monoclinic CaBi$_2$RuO$_6$ (C2) / DFT (r2SCAN) / elastic stiffness constant C$_{46}$ -26.9 GPa
monoclinic Sc$_6$C$_2$PS$_3$ (C2/m) / DFT (r2SCAN) / elastic stiffness constant C$_{46}$ 12.3 GPa
triclinic Sr$_3$OsO$_6$ (P$\bar{1}$) / DFT (r2SCAN) / elastic stiffness constant C$_{11}$ 171 GPa / elastic stiffness constant C$_{12}$ 90.9 GPa / elastic stiffness constant C$_{13}$ 84.3 GPa / elastic stiffness constant C$_{22}$ 121 GPa / elastic stiffness constant C$_{23}$ 101 GPa / elastic stiffness constant C$_{33}$ 166 GPa
rhombohedral SrAu$_6$Al (R$\bar{3}$m) / DFT (r2SCAN) / elastic stiffness constant C$_{11}$ 146 GPa / elastic stiffness constant C$_{12}$ 80.2 GPa / elastic stiffness constant C$_{13}$ 66.4 GPa / elastic stiffness constant C$_{33}$ 119 GPa / elastic stiffness constant C$_{44}$ 2.8 GPa / elastic stiffness constant C$_{14}$ -3.1 GPa
tetragonal Zn$_6$Sb (P4/mmm) / DFT (r2SCAN) (remark: elastically unstable) / elastic stiffness constant C$_{11}$ 121 GPa / elastic stiffness constant C$_{12}$ 23.7 GPa / elastic stiffness constant C$_{13}$ 60.8 GPa / elastic stiffness constant C$_{33}$ 131 GPa / elastic stiffness constant C$_{44}$ 12.8 GPa / elastic stiffness constant C$_{66}$ -8.1 GPa
tetragonal ordered Mg$_{0.5}$Zn$_{0.5}$Zr$_2$ (P4/mmm) / DFT (r2SCAN) / elastic stiffness constant C$_{11}$ 124 GPa / elastic stiffness constant C$_{12}$ 40.6 GPa / elastic stiffness constant C$_{13}$ 71.2 GPa / elastic stiffness constant C$_{33}$ 95.9 GPa / elastic stiffness constant C$_{44}$ 65.4 GPa / elastic stiffness constant C$_{66}$ 28.1 GPa
monoclinic Ag$_2$FeSbO$_6$ (P2$_1$/c) / r²SCAN+U / elastic stiffness constant C$_{44}$ 70.2 GPa / elastic stiffness constant C$_{55}$ 71.7 GPa / elastic stiffness constant C$_{66}$ 81.0 GPa / elastic stiffness constant C$_{15}$ -16.1 GPa / elastic stiffness constant C$_{25}$ -2.9 GPa / elastic stiffness constant C$_{35}$ 1.7 GPa
orthorhombic CuScTiS$_4$ (Imma) / DFT (r2SCAN) / elastic stiffness constant C$_{11}$ 149 GPa / elastic stiffness constant C$_{12}$ 53.3 GPa / elastic stiffness constant C$_{13}$ 65.6 GPa / elastic stiffness constant C$_{22}$ 142 GPa / elastic stiffness constant C$_{23}$ 72.6 GPa / elastic stiffness constant C$_{33}$ 131 GPa
orthorhombic Sc$_3$NiC$_4$ (Immm) / DFT (r2SCAN) / elastic stiffness constant C$_{11}$ 327 GPa / elastic stiffness constant C$_{12}$ 99.5 GPa / elastic stiffness constant C$_{13}$ 100 GPa / elastic stiffness constant C$_{22}$ 409 GPa / elastic stiffness constant C$_{23}$ 86.9 GPa / elastic stiffness constant C$_{33}$ 364 GPa
YRh4Ag (F-43m) / DFT (r2SCAN) / elastic stiffness constant C$_{11}$ 239 GPa / elastic stiffness constant C$_{12}$ 143 GPa / elastic stiffness constant C$_{44}$ 73.9 GPa
LaScAu2 (P4/mmm) / DFT (r2SCAN) / elastic stiffness constant C$_{11}$ 116 GPa / elastic stiffness constant C$_{12}$ 69.5 GPa / elastic stiffness constant C$_{13}$ 73.5 GPa / elastic stiffness constant C$_{33}$ 164 GPa / elastic stiffness constant C$_{44}$ 29.8 GPa / elastic stiffness constant C$_{66}$ 42.9 GPa
Zr2ZnIn3 (Cmmm) / DFT (r2SCAN) / elastic stiffness constant C$_{44}$ 67.6 GPa / elastic stiffness constant C$_{55}$ 74.8 GPa / elastic stiffness constant C$_{66}$ 53.5 GPa